Calculated properties

r2SCAN+rVV10 shifted to the HSE06 gap run on TlH4Cl [C2/m] finished: refractive index in the long-wavelength limit = 1.83, electronic part of the relative permittivity (ε_el) = 3.34, refractive index n (λ = 589 nm) = 1.89, double refraction at long wavelengths = 0.238, optical birefringence at 589 nm = 0.281, V-number = 18
r2SCAN+rVV10 run on GeTeSe [Pmm2] finished: D(E_F) with spin-orbit interaction = 0.26 per eV per atom
r²SCAN run on zinc gallium nitride (Zn3GaN3) [Cmc2_1] finished: magnetic moment = 0.00 μB per atom
r²SCAN run on Y4ZrSi [C2/m] finished: ρ = 4.63 g/cc, formation energy with respect to competing phases = 70 meV per atom, cohesive energy E_c = 4.78 eV/atom, total DOS at the Fermi energy = 0.82 per eV per atom
r²SCAN run on lanthanum copper antimonide (LaCuSb) [P-6m2] finished: optical dielectric constant (real part, 633 nm) = 2.2, imaginary part of the dielectric function at 633 nm = 15
r²SCAN run on Cr5Ge3C [P6_3/mcm] finished: N(E_F) = 0.60 per eV per atom
HSE run on Ca2Si3O8 [C2/m], (001) in-plane biaxial strain of +1%, no out-of-plane cell relaxation finished: calculated electronic band gap = 6.17 eV
DD-RSH-CAM run on K3(SeO4)F [I4/mcm], K-site Sm, Wyckoff position 8h (0.19, 0.69, 0) (remark: further charges may be stable; 4f levels left out) finished: ε(0/+2) − E_v = 6.48 eV, E_c − ε(0/+2) = 3.11 eV
r2SCAN+U run on Ni0.667Zn2.333V2O8 [Cmce], random alloy finished: average nearest-neighbor distance d(Ni–O) = 2.07 Å, average nearest-neighbor distance d(Zn–O) = 2.09 Å
r²SCAN run on Sr2RhAu [Amm2] finished: principal component of the electric field gradient at the rhodium site = 2.97 ×10²¹ V/m²
HSE run on Ni2PdIn [P4/mmm] (remark: doubtful: it relaxed to a cell whose proportions differ from the given one's by over 8%) finished: lowest optical phonon frequency at Γ (imaginary shown as negative) = 107.0 cm⁻¹
r²SCAN run on La-Au-Sn compound LaAu4Sn6 [I-42m] finished: D(E_F) with spin-orbit interaction = 0.42 per eV per atom
r2SCAN+U run on strontium gadolinium tungsten oxide (Sr2GdWO6) [C2/m] finished: magnetic moment = 0.00 μB per atom
r²SCAN run on strontium tin iridium oxide (SrSnIrO6) [P-31c], at a temperature of 300 K finished: κ_L along a in a single 100 nm grain = 4.5 W/m·K, intragranular κ_lat along the b axis (grain size 100 nm) = 4.5 W/m·K, c-axis lattice thermal conductivity of a single 100 nm grain = 2.3 W/m·K
r2SCAN+rVV10 run on single-layer α-In2Se3 (octahedral In down) in contact with AuAl2(111) (remark: the sheet didn't stay whole) finished: work of adhesion W_adh for rigid separation = 1.58 J/m2, interlayer distance = 2.38 Å, contact work function = 4.51 eV, sheet-induced vacuum level shift = -0.657 eV
r²SCAN run on monoclinic HfO2 [P2_1/c], Hf-site Ca neighboring Hf-site Lu (remark: the host may rearrange around Ca_Hf–Lu_Hf(-1)) finished: ε(−3/−1) − E_v = 0.80 eV
r²SCAN run on W-Fe-Pt compound WFe4Pt5 [P4/mmm] finished: D(E_F) with spin-orbit interaction = 0.56 per eV per atom, cohesive energy with SOC = 5.47 eV/atom
r²SCAN run on Mg2RhGa3 [P63/mmc] finished: average Bader volume per Mg atom = 6.4 Å^3, average Bader volume per Rh atom = 26.0 Å^3, average Bader volume per Ga atom = 19.8 Å^3
r2SCAN+rVV10 run on single-layer SnSe in contact with Ti3C2Cl2 finished: work of adhesion W_adh for rigid separation = 0.275 J/m2, interlayer distance = 3.368 Å, contact work function = 4.519 eV, sheet-induced vacuum level shift = 0.004 eV
r²SCAN run on lutetium silver sulfide (LuAgS2) [I4_1/amd] finished: conduction-band effective mass = 0.30 m_0
r2SCAN+U run on Ta3W(PO4)6 [R3] finished: E_VBM − E_VBM(opposite spin) = 2.67 eV, spin splitting between the conduction band edges = 0.02 eV
r2SCAN+rVV10 run on sodium silver plutonium telluride (Na2Ag2PuTe4) [C2/m] finished: largest sphere-integrated spin magnetic moment = 4.75 μB
HSE06 + SOC run on barium tungsten sulfide (Ba2WS5) [I4mm], holes finished: thermoelectric power at room temperature and a carrier density of 1e+18 cm⁻³ = 483 μV K⁻¹, thermoelectric power at room temperature and a carrier density of 1e+19 cm⁻³ = 289 μV K⁻¹, thermoelectric power at room temperature and a carrier density of 1e+20 cm⁻³ = 122 μV K⁻¹, thermoelectric power at room temperature and a carrier density of 1e+21 cm⁻³ = 46 μV K⁻¹
BLYP run on thiospinel CuV2S4 (remark: in its own antiferromagnetic order) finished: magnetic moment = 0.00 μB per atom
MGGAC run on Lu6IrTeSe [P-62c] finished: calculated electronic band gap = 0.00 eV
HSE run on AgAlTe2 [I-42d], F on Te's site finished: ε(−1/+1) − E_v = 1.17 eV, E_c − ε(−1/+1) = 0.95 eV
r2SCAN + SOC run on CaSnO3 [I4/mcm] finished: spin-orbit-induced spin splitting in the valence band = 0.00 meV, valence-band spin-splitting coefficient α = 0.00 eV Å, conduction-electron spin splitting = 0.00 meV, linear spin-splitting coefficient of the conduction band = 0.00 eV Å
r²SCAN run on Au-Ga compound AuGa [Cmcm] finished: worst-axis ρ_0λ = 13.9 ×10⁻¹⁶ Ω m²
r²SCAN run on Mg-Cu-Ag compound Mg8Cu2Ag [C2/m] finished: principal component of the electric field gradient at the copper site = -1.59 ×10²¹ V/m², (V_xx − V_yy)/V_zz at the Cu site = 0.80, absolute value of eQV_zz/h at the copper nucleus = 8.47 MHz, position of the highest-frequency peak in the copper NQR spectrum = 4.66 MHz, principal component of the electric field gradient at the silver site = 0.84 ×10²¹ V/m², (V_xx − V_yy)/V_zz at the Ag site = 0.35
r²SCAN run on RbCd4P2Sb [R-3m] finished: lowest optical phonon frequency at Γ (imaginary shown as negative) = 31.80 cm⁻¹
r²SCAN run on Ir-Au compound Ir3Au2 [R-3m], (0001)-oriented surface finished: surface energy per unit area = 1.44 J/m2
r2SCAN+rVV10 run on Ag2MnSnSe4 [Pmn21] finished: n(Sn 5p) per atom summed over filled states = 2.0, n(Se 4p) per atom summed over filled states = 4.8, mean energy of the filled selenium 4p states measured from the valence band edge = -2.96 eV